Simulation summary

Task: estimate the DFT (PBEsol) result for L12 TiCo3.
Answer: volume of the unit cell 44.51 Å³ and number of formula units Z 1

Q: What does DFT (r2SCAN) give for Co15 Ni2 Y2 (space group R-3m, no. 166)?
A: The unit-cell volume (hexagonal axes, Z = 3) is 717.1 Å³.

Q: What does DFT (r2SCAN) give for Ag4 Si4 Y3 (space group Immm, no. 71)?
A: The volume of the unit cell is 423.1 Å³ and the number of formula units Z is 2.

Q: What does SevenNet-l3i5 (machine-learned potential) give for AgIn (space group Pm)?
A: The volume of the unit cell (10 atoms) is 215.7 Å³.

Q: What does DFT (r2SCAN) give for B14 Ca6 O42 Tc1 Zr7 (space group R-3, no. 148)?
A: The unit cell volume (hexagonal axes) is 2381 Å³ and the number of formula units Z is 3.

Q: What does r²SCAN+U give for nickel niobate (space group P21/c, no. 14)?
A: The conventional cell volume is 205.2 Å³, the number of formula units Z is 2 and the volume per atom is 11.40 Å³.

Q: What does DFT (r2SCAN) give for bcc cobalt?
A: The volume of the unit cell (2 atoms) is 21.94 Å³ and the volume per atom is 10.97 Å³.

Q: What does DFT (PBEsol) give for C2 Re1 Ta2 (space group I4/mmm, no. 139)?
A: The volume of the conventional unit cell (10 atoms) is 118.3 Å³.

Q: What does rev-vdW-DF2 give for Ag1 Ga1 (space group Pm-3m, no. 221)?
A: The unit-cell volume (2 atoms) is 35.19 Å³ and the volume per atom is 17.59 Å³.

Task: estimate the PET-OMat-S (machine-learned potential) result for B1 Ga2 In1 P4 (space group P3m1, no. 156).
Answer: unit cell volume (8 atoms) 158.1 Å³ and volume per atom 19.76 Å³

Q: What does DFT (PBEsol) give for La1 Ru1 Si2 (space group Cmcm, no. 63)?
A: The unit-cell volume (16 atoms) is 302.5 Å³.

Task: estimate the MACE-MPA-0 (machine-learned potential) result for ordered CdS0.5Se0.5 (space group P-4m2, no. 115).
Answer: unit-cell volume 225.7 Å³, number of atoms in the cell 8 and volume per atom 28.21 Å³

Q: What does r²SCAN+U give for CaCo3Ti4O12 (space group Im-3)?
A: The volume of the conventional unit cell is 413.2 Å³, the number of formula units Z is 2 and the volume per atom is 10.33 Å³.

Task: estimate the DFT (r2SCAN) result for Ga1 Sc3 Si2 Te1 Zr1 (space group Cmcm, no. 63).
Answer: volume of the conventional unit cell 652.2 Å³ and number of formula units Z 4

Q: What does DFT (r2SCAN) give for Nb5 Ni9 Ti1 (space group Cm, no. 8)?
A: The cell volume (30 atoms) is 398.3 Å³ and the volume per atom is 13.28 Å³.

Task: estimate the rev-vdW-DF2 result for Hf4CN3 (space group Pm-3m).
Answer: volume of the unit cell 93.62 Å³, number of formula units Z 1 and volume per atom 11.70 Å³

Task: estimate the DFT-LDA result for Pt2O (space group P-3m1).
Answer: cell volume V (Z = 1) 37.91 Å³

Q: What does r²SCAN+U give for MoO (space group P42/mmc)?
A: The cell volume V is 57.16 Å³ and the number of formula units Z is 2.

Task: estimate the DFT (r2SCAN) result for NiPd3 (space group I4/mmm).
Answer: volume of the conventional unit cell 112.1 Å³ and number of formula units Z 2

Task: estimate the MACE-MPA-0 (machine-learned potential) result for In1 Pd2 (space group Fd-3m, no. 227).
Answer: cell volume (Z = 8) 437.5 Å³

Task: estimate the DFT (r2SCAN) result for As1 Pd6 Sb2 (space group P-62m, no. 189).
Answer: volume of the conventional unit cell (Z = 1) 150.1 Å³

Q: What does DFT (r2SCAN) give for Cu9 Ge1 Hg2 (space group P4/mmm, no. 123)?
A: The cell volume V is 159.5 Å³, the number of atoms in the cell is 12 and the volume per atom is 13.29 Å³.

Task: estimate the PET-MAD-S 1.6 (machine-learned potential) result for Ba4Ag3AuSb4 (space group C2).
Answer: unit cell volume 765.1 Å³, number of formula units Z 2 and volume per atom 31.88 Å³

Q: What does r²SCAN+D3(BJ) give for AuO (space group C2/m)?
A: The unit cell volume is 120.9 Å³, the number of atoms in the cell is 8 and the volume per atom is 15.11 Å³.

Q: What does MACE-MPA-0 (machine-learned potential) give for Ba2 H8 Pd1 Pt1 (space group C2/m, no. 12)?
A: The cell volume V is 357.3 Å³ and the number of atoms in the cell is 24.

Task: estimate the DFT (r2SCAN) result for Cr2 Fe1 N4 (space group Fd-3m, no. 227).
Answer: unit cell volume 548.8 Å³ and number of formula units Z 8

Q: What does rVV10 give for ε-Ti2N (space group P42/mnm)?
A: The conventional cell volume (6 atoms) is 75.45 Å³.

Q: What does DFT (r2SCAN) give for K2 O3 Rh1 (space group P63/mcm, no. 193)?
A: The unit cell volume is 173.4 Å³, the number of atoms in the cell is 12 and the volume per atom is 14.45 Å³.

Task: estimate the DFT (r2SCAN) result for Ca5 Ga4 (space group C2/m, no. 12).
Answer: cell volume (18 atoms) 491.0 Å³ and volume per atom 27.28 Å³

Q: What does EAM (force field) give for Al6 Ni1 (space group R-3, no. 148)?
A: The unit cell volume (hexagonal axes) is 333.7 Å³ and the number of atoms in the cell is 21.

Task: estimate the PET-OMat-S (machine-learned potential) result for Ir5 Ru3 (space group Amm2, no. 38).
Answer: unit cell volume (16 atoms) 227.8 Å³

Task: estimate the DFT (r2SCAN) result for C2 K2 Pt1 (space group P-3m1, no. 164).
Answer: volume of the conventional unit cell (Z = 1) 118.8 Å³